According to r²SCAN, ScCoNiAl (F-43m, no. 216) has a Sc 3d contribution to N(EF) in states per eV per Sc atom of 0.43, a Co 3d contribution to N(EF) in states per eV per Co atom of 0.27, a Ni 3d contribution to N(EF) in states per eV per Ni atom of 0.33 and an Al 3p contribution to N(EF) in states per eV per Al atom of 0.26. According to r²SCAN, Tm₅Pt₃ (P6₃/mcm, no. 193) (remark: 4f moments left out) has a net magnetization of 0.00 Bohr magnetons per atom. At the GGA-PBEsol level, GaMoO4F (P4/nmm) shows a lowest optical phonon frequency at Γ (imaginary shown as negative) of -69.97 cm^-1, an average high-frequency dielectric constant of 3.532, an orientationally averaged refractive index in the long-wavelength limit of 1.879 and an optical birefringence (extraordinary minus ordinary) of -0.169. According to r²SCAN, CaIr₄Sn₆ (I-42m, no. 121) has an Ir–Sn nearest-neighbor distance of 2.59 Å and a Ca–Ir nearest-neighbor distance of 3.23 Å. At the r²SCAN+rVV10 level, the zinc blende-type BAs(110)/CuZn(110) interface (remark: this method failed its lab check) shows an ideal work of separation (W_sep) of 1.70 J/m^2, a work of adhesion (capped at twice the metal surface energy) of 1.70 J/m^2 and a contact angle θ of 87 deg. At the r²SCAN level, Sr₅La₆Ta₄O₂₄ (C2/c, no. 15) shows an avg. Bader charge (Sr) of 1.61 e, an avg. Bader charge (La) of 2.15 e, an avg. Bader charge (Ta) of 2.97 e and an avg. Bader charge (O) of -1.37 e. At the GGA-PBEsol level, AuAgTe4 (P2/c) shows an enthalpy of formation of -0.07 eV per atom. According to r²SCAN with the RPA's correction, SrCu2Al3 (P6/mmm) has a RPA-corrected mean E_vac for a set of vacancies of 1.46 eV. According to r²SCAN, ordered Ga₀.₅Al₀.₅P (R3m, no. 160) has a mass density of 3.234 g cm⁻³, an average nearest-neighbor distance of 2.365 Å, a lattice parameter a of 3.862 Å, a lattice parameter c of 18.92 Å and a minimum pair distance r_min around Ga sites of 2.366 Å. At the r²SCAN with HSE06 band edges level, a Sn-for-In substitution in Ba₃In₂O₆ (I4/mmm, no. 139) shows a donor level (1+/0) above Ev of 2.09 eV and a donor ionization energy (1+/0) of 0.01 eV. According to r²SCAN+rVV10, glassy Al₀.₈₅Sc₀.₁₅OxNy (N/(N+O) = 0.5) (remark: a learned potential made the glass) has a ρ of 3.12 g cm⁻³. According to r²SCAN, ordered Ba₀.₅Ca₀.₅Au (Amm2, no. 38) has a L* value of 67, a CIELAB a* of 14, a CIELAB b* of 3 and a C* of 14. At the r²SCAN level, the (100) surface of half-Heusler TiPtSn (F-43m) (ending in half a plane of Pt over TiSn) shows a surface energy of 1.95 J/m^2. According to r²SCAN, Sc₄MgC₂Se (P-6m2, no. 187) has a Vzz(Mg) of -1.36 ×10²¹ V/m², a η of the EFG at Mg of 0.00, an abs(CQ) for Mg of 6.53 MHz, a highest NQR transition frequency for Mg of 1.96 MHz, a Vzz(C) of 0.49 ×10²¹ V/m² and a η of the EFG at C of 0.00. According to r²SCAN, Zr2ZnN (Cmcm) has a ΔSC of 0.52 meV, a superconducting gap spread of 46 %, a London magnetic penetration depth of 80 nm, a SC coherence length (ξ) of 87 nm, a Sommerfeld constant γ including the electron-phonon factor (1 + λ) of 7.5 mJ/(K² mol of formula units) and a spin-summed Fermi-level DOS of 0.49 per eV per atom. At the r²SCAN+rVV10 level, LaAgBi₂ (P4/nmm, no. 129) shows a DOS at EF of 0.31 per eV per atom. At the r²SCAN level, Mg2Pd4CuSb (R-3m) shows a Mg–Pd nearest-neighbor distance of 2.61 Å, a Pd–Cu nearest-neighbor distance of 2.67 Å and a Pd–Sb nearest-neighbor distance of 2.75 Å. At the r²SCAN level, Mg4As2O (Fd-3m) shows a mass density of 3.19 g cm⁻³, a ΔE vs. competing phases of 475 meV per atom, an E_coh per atom of 3.15 eV per atom and a total density of states (TDOS) at EF of 0.45 per eV per atom. At the r²SCAN+rVV10 level, an Au₂O₃(010)/PdS₂(001) stack shows a separation work of 1.07 J/m^2, a shortest distance across the interface of 2.38 Å and an interface dipole barrier of 1.61 eV. According to r²SCAN + spin-orbit coupling, Ca2PtSnO6 (P21/c) has a Seebeck coefficient S of the undoped material at 900 K of -448 uV/K. According to r²SCAN with HSE06 band edges, a Ga vacancy in Ca₅Ga₆O₁₄ (Cmc2₁, no. 36) (site 8b at 0.24 0.1 0.27, in the growth that favours it most) has an E_f(q = -3, EF = E_VBM) of 11.62 eV. According to PET-OMat-S (machine-learned potential), Ga₂Al₂P₃Sb (Cm, no. 8) has an isotropic shear modulus μ (Hill approximation) of 39.59 GPa, a Young's modulus E in the Hill approximation of 99.14 GPa, an ω_max(Γ) of the simulation cell of 432.0 cm^-1, a VRH Poisson's ratio of 0.252, a Vickers hardness (empirical model) of 5.978 GPa and a vL (polycrystal) of 5.686 km s⁻¹. According to HSE, Ga on Hf's site next to La on Zr's site in HfZrO4 (Pc) (an ordered alloy) (remark: the host may rearrange around Ga_Hf–La_Zr(0)) has a net spin magnetic moment ms at defect charge 0 of 0 μ_B. At the r²SCAN shifted to the HSE06 gap level, GdGaGe₂O₇ (P2₁/c, no. 14) shows a threshold energy for direct absorption of 1 per micrometer of 5.27 eV, a theoretical energy difference ΔE (absorption onset minus band gap) of 0.30 eV, a threshold energy for direct absorption of 10 per micrometer of 6.11 eV, an absorption coefficient at 589 nm from direct transitions of 0.00 per μm and an ideal PCE at 0.5 μm absorber thickness (direct transitions only) of 0.0 %.